Calculated properties

## hexagonal K6MgTe4 in P6_3mc
PET-MAD-S 1.6 (machine-learned potential) results
volume of the conventional unit cell: 883.3 Å³
number of atoms in the cell: 22

## tetragonal iron(III) phosphide in I4_1md
HSE06 results
remark: doubtful
unit cell volume: 95.84 Å³
number of formula units Z: 4
volume per atom: 11.98 Å³

## orthorhombic SiGe in Imm2
Tersoff (force field) results
unit cell volume: 255.3 Å³
number of formula units Z: 6

## tetragonal NiFeN in P4/mmm
r2SCAN results
unit cell volume: 29.22 Å³
number of atoms in the cell: 3
volume per atom: 9.740 Å³

## monoclinic TaW3Si8 in C2/m
r2SCAN results
unit-cell volume (24 atoms): 328.4 Å³

## tetragonal SrZnBiF in P4/nmm
r2SCAN results
volume of the conventional unit cell: 182.3 Å³
number of atoms in the cell: 8

## TaTi2Mo9 in Immm
EAM (force field) results
volume of the conventional unit cell: 385.0 Å³
number of atoms in the cell: 24

## tetragonal AgCuZnGeTe4 in I-4
r2SCAN results
volume of the unit cell (16 atoms): 461.8 Å³

## monoclinic ZrPtS4 in P2/m
PET-OMAD-S+D3(BJ) (machine-learned potential) results
conventional cell volume: 110.1 Å³
number of atoms in the cell: 6

## AlO in Imm2
MACE-MPA-0 (machine-learned potential) results
conventional cell volume (8 atoms): 115.6 Å³

## cubic NaRa2PuO6 in Fm-3m
r²SCAN+U results
unit-cell volume (Z = 4): 648.4 Å³

## chalcopyrite AISe
PET-MAD-S 1.6 (machine-learned potential) results
unit cell volume (Z = 4): 447.9 Å³

## ZrNb5N6 in R32
PET-OMat-S (machine-learned potential) results
cell volume (hexagonal axes): 399.7 Å³
number of formula units Z: 3

## trigonal SrMg2P2 in P-3m1
r2SCAN results
volume of the unit cell: 115.9 Å³
number of formula units Z: 1
volume per atom: 23.17 Å³

## trigonal dihafnium nitride in P-3m1
HSE06 results
unit-cell volume: 46.70 Å³
number of atoms in the cell: 3

## cubic TiNb3C4 in Pm-3m
MACE-MPA-0 (machine-learned potential) results
conventional cell volume: 88.85 Å³
number of formula units Z: 1
volume per atom: 11.11 Å³

## half-Heusler YNiSb
PBE results
conventional cell volume (Z = 4): 257.6 Å³
volume per atom: 21.47 Å³

## rhombohedral RbLuSe2 in R-3m
r²SCAN+rVV10 results
conventional cell volume (hexagonal axes, Z = 3): 346.4 Å³

## AuGaPAs in P3m1
SevenNet-0 (machine-learned potential) results
remark: doubtful: it relaxed to a cell whose proportions differ from the given one's by over 8%
unit cell volume: 91.33 Å³
number of atoms in the cell: 4
volume per atom: 22.83 Å³

## Mg2CdS3 in Cmc21
r²SCAN+rVV10 results
unit cell volume: 559.2 Å³
number of atoms in the cell: 24
volume per atom: 23.30 Å³

## tetragonal CdCrSi4O10 in P4/ncc
HSE06 results
unit cell volume: 821.7 Å³
number of atoms in the cell: 64

## tetragonal cadmium monoxide in I4/m
PBEsol+D3 results
unit-cell volume: 306.3 Å³
number of atoms in the cell: 16
volume per atom: 19.14 Å³

## orthorhombic Bi2O2(SO3) in Aem2
r²SCAN+rVV10 results
conventional cell volume (Z = 8): 979.8 Å³

## tetragonal NaBaTa2O6 in P4/mmm
r2SCAN results
conventional cell volume: 130.3 Å³
number of atoms in the cell: 10